optB88-vdW predicts that TiPt2Al [P4/mmm] has a cell volume of 60.34 Å³ and a number of atoms in the cell of 4. r2SCAN+rVV10 gives CuGe3Se4 [R-3m] a cell volume (hexagonal axes, 48 atoms) of 1120 Å³. DFT (PBE) predicts that Sr2TiZrO6 [P4/mmm] has a cell volume of 134.6 Å³, a number of formula units Z of 1 and a volume per atom of 13.46 Å³. HSE06 hybrid DFT gives ZrAgSn [P-62m] a cell volume (9 atoms) of 186.1 Å³ and a volume per atom of 20.67 Å³. r2SCAN meta-GGA gives K4LiMgTaNiAs4 [I222] a cell volume of 587.0 Å³ and a number of atoms in the cell of 24. r2SCAN+D3(BJ) gives Bi3S3O2 [I4/mmm] a cell volume of 656.3 Å³ and a number of formula units Z of 4. DFT (PBEsol) gives HfInC2 [P2/m] a cell volume (Z = 3) of 155.9 Å³. r2SCAN meta-GGA predicts that BaReO4Cl [Pmn21] has a cell volume (14 atoms) of 261.0 Å³. PET-MAD-S 1.6 (machine-learned potential) predicts that AgPbBr2Cl [Pm] has a cell volume (Z = 1) of 181.0 Å³. DFT (PBEsol) gives LuAlO3 [Imma] a cell volume of 198.6 Å³ and a number of formula units Z of 4. r2SCAN meta-GGA gives Mg3ZnO4 [Pm-3m] a cell volume of 75.30 Å³ and a number of formula units Z of 1. PBEsol+D3(BJ) gives Mg2SbAs3 [Cmc21] a cell volume of 646.6 Å³ and a number of formula units Z of 4. PET-MAD-S 1.6 (machine-learned potential) predicts that Mg2Cd2HgSe5 [P3m1] has a cell volume of 561.1 Å³ and a number of atoms in the cell of 20. r2SCAN+rVV10 gives NiHf3Se6 [P63cm] a cell volume of 446.8 Å³ and a number of atoms in the cell of 20. HSE06 hybrid DFT predicts that Nb3HfCN3 [I4mm] has a cell volume (16 atoms) of 174.7 Å³. SevenNet-l3i5 (machine-learned potential) gives AgCrO2 [C2/m] (remark: doubtful) a cell volume (8 atoms) of 101.2 Å³. r2SCAN+U gives PmCrWO6 [P-31c] a cell volume (Z = 2) of 229.7 Å³. r2SCAN+rVV10 gives RbMg4BiSb2 [P4/mmm] a cell volume of 251.0 Å³ and a number of atoms in the cell of 8. r2SCAN+U predicts that K2CaMnCl6 [R-3] has a cell volume (hexagonal axes, 60 atoms) of 1750 Å³. MACE-MPA-0 (machine-learned potential) predicts that Ta6WGe7 [C2/m] has a cell volume (28 atoms) of 496.9 Å³. PET-OMat-S (machine-learned potential) gives BaTiH4 [R-3m] a cell volume (hexagonal axes) of 217.5 Å³ and a number of atoms in the cell of 18. rev-vdW-DF2 gives SnPt2Se6 [R-3] a cell volume (hexagonal axes, Z = 3) of 624.4 Å³. HISS predicts that YMn2Pb2 [I4/mmm] (remark: not the ground state) has a cell volume (Z = 2) of 251.6 Å³ and a volume per atom of 25.16 Å³. DFT (PBE) predicts that YAuOTe [P3m1] has a cell volume of 93.79 Å³ and a number of atoms in the cell of 4.